Calculated properties

[HSE06] hexagonal Zn₄V₃ in P6/mmm: unit cell volume (7 atoms) = 100.6 Å³
[PBEsol] rhombohedral VAgS₂ in R3m: conventional cell volume (hexagonal axes, Z = 3) = 186.7 Å³, volume per atom = 15.56 Å³
[r2SCAN] orthorhombic Zn₅IrNi₆ in Immm: conventional cell volume (Z = 2) = 282.2 Å³, volume per atom = 11.76 Å³
[PET-MAD-S 1.6+D3(BJ) (machine-learned potential)] tetragonal Sr₂TeH₂ in I4/mmm: unit-cell volume = 219.9 Å³, number of atoms in the cell = 10, volume per atom = 21.99 Å³